Compound; Symmetry; System; Functional; Result
Mn2B; I4/mcm; -; GGA-PBEsol; bulk modulus B 346 GPa
hexagonal In3Nb2MoS6; P-62m; -; rev-vdW-DF2; volume 21 Å^3/atom
L10 MgIn; -; -; r2SCAN with the coupling to phonons; Sommerfeld constant γ from r2SCAN 2.55 mJ/(mol K²)
rhombohedral Mg2Ni3Sn2; R3m; -; r²SCAN; magnetization M 0.0 μB per atom
tetragonal NaBaOI; P4/nmm; -; HSE; computed min. direct gap 1.30 eV
NbSeTe; -; isolated sheet, bilayer, parallel stacking, Se above a hollow site; SCAN; N(E) within ~0.2 eV of E_F 0.910 states/eV per atom
rhombohedral TiTa6W; R3m; -; GGA-PBEsol; "intrinsic coherence length ξ_0 36 nm; λ⟨ω²⟩ 245 meV²; ω_ln 14.4 meV"
Cu2Ga2Te3S; C2; -; r2SCAN with spin-orbit coupling; "r2SCAN valence-band split-off energy 0.388 eV; r²SCAN spin-splitting energy ΔE at the VBM 8 meV; r2SCAN Rashba coefficient α_R at the valence band maximum 0.53 eV Å; r2SCAN share of the spin texture along one axis near the VBM 77 %; overall weight of one spin axis in the VB-edge spin texture with the r2SCAN meta-GGA 74 %"
Al2PSb; P-4m2; -; B3LYP; computed smallest direct gap 1.897 eV
hexagonal BaSi3; P6_3/mmc; wavelength: 633, thickness: 10; GGA-PBE; "smallest principal plasma frequency ħω_p 2.83 eV; R at 633 nm 53 %; plasmonic quality factor −ε_1/ε_2 at 633 nm 0.00; CIE L* 78; a* value 3; b* color value (+ yellow, − blue) 0.00"
monoclinic KCuNb2O6; C2/m; spin-unpolarized; r²SCAN; "theoretical density 4.25 g/cc; cohesion energy 5.90 eV atom⁻¹"
Sc2NiZn; Fm-3m; -; r²SCAN; enthalpy of formation -0.4 eV atom⁻¹